Computed values

HgP2 (P43212)
functional: r2SCAN
electron effective mass: 0.25 m0

NaAg2CeCl8 (P2/m)
functional: r²SCAN+rVV10
total magnetic moment per atom: 0.00 Bohr magnetons per atom